Simulation summary

NiS₂, (100) slab, approximately 9 Å thick
functional: PBEsol+DMFT
Sommerfeld coefficient γ: 10.947 mJ/(mol K²)

Nb₂Al (I4/mmm)
functional: PBEsol+DMFT
Sommerfeld coefficient γ: 9.822 mJ/(mol K²)